Calculated properties

compound & symmetry & functional & result \\
\hline
rhombohedral scandium indium gallium oxide (ScIn$_2$GaO$_6$) & R3 & DFT-LDA & unit cell volume (hexagonal axes, Z = 3) 343.4 Å³ \\
RbSnP & R3m & r²SCAN & unit cell volume (hexagonal axes) 285.1 Å³; number of atoms in the cell 9; volume per atom 31.68 Å³ \\
sphalerite-type CdSe & - & BLYP+D3(BJ) & unit cell volume (Z = 4) 230.2 Å³ \\
monoclinic Co-Pd-Au-Sn compound CoPdAu$_2$Sn$_4$ & C2/m & SevenNet-l3i5 (machine-learned potential) & unit cell volume (16 atoms) 337.5 Å³ \\
Mn4NBr5 & P1 & r2SCAN+U+rVV10 & unit cell volume (20 atoms) 498.6 Å³ \\
PbMnGeO4 & Pnma & r2SCAN+U+rVV10 & unit cell volume 412.2 Å³; number of formula units Z 4 \\
hexagonal strontium gold phosphide (SrAuP) & P$\bar{6}$m2 & PET-OMat-S (machine-learned potential) & unit cell volume 213.0 Å³; number of atoms in the cell 9 \\
hexagonal Hf$_2$CN & P$\bar{6}$m2 & PET-MAD-S 1.6 (machine-learned potential) & unit cell volume 96.57 Å³; number of atoms in the cell 8 \\
tetragonal VZr$_2$Ge$_3$Sb$_3$ & P4/nmm & r²SCAN & unit cell volume 358.2 Å³; number of formula units Z 2; volume per atom 19.90 Å³ \\
tetragonal Mo-Ir-Zn compound Mo$_2$IrZn & P4/mmm & BEEF-vdW & unit cell volume (4 atoms) 60.21 Å³ \\
tetragonal Ta-Ir compound Ta$_4$Ir & I4/m & r²SCAN & unit cell volume 171.0 Å³; number of formula units Z 2; volume per atom 17.10 Å³ \\
orthorhombic lutetium yttrium scandium oxide (LuYSc$_2$O$_6$) & Pmc2$_1$ & r²SCAN & unit cell volume (Z = 2) 241.4 Å³; volume per atom 12.07 Å³ \\
triclinic BiAg$_3$S$_2$Se$_2$ & P1 & r²SCAN & unit cell volume 212.1 Å³; number of formula units Z 1 \\
tetragonal Ta-V-W compound Ta$_3$VW$_4$ & P4/mmm & DFT-LDA & unit cell volume 125.6 Å³; number of atoms in the cell 8 \\
La2Pt8NiPd & P6/mmm & GGA-PBEsol & unit cell volume 426.6 Å³; number of atoms in the cell 24; volume per atom 17.77 Å³ \\
hexagonal Ca-Mg-Nb compound CaMg$_{14}$Nb & P$\bar{6}$m2 & DFT-LDA & unit cell volume 347.7 Å³; number of formula units Z 1 \\